First-principles data

amorphous Se₀.₅₈Sb₀.₂₄As₀.₁₈
functional: r²SCAN with HSE06's shift
remark: a learned potential made the glass
refractive index at 1550 nm: 3.115

amorphous Ge37In18Se45
functional: r²SCAN with HSE06's shift
remark: a learned potential made the glass
refractive index at 1550 nm: 3.793

amorphous Se₀.₆₅Te₀.₂₂Ge₀.₁₃
functional: r²SCAN with HSE06's shift
remark: a learned potential made the glass
refractive index at 1550 nm: 2.911

amorphous Se₀.₅₉Sb₀.₂Ge₀.₁₆As₀.₀₅
functional: r²SCAN with HSE06's shift
remark: a learned potential made the glass
refractive index at 1550 nm: 2.920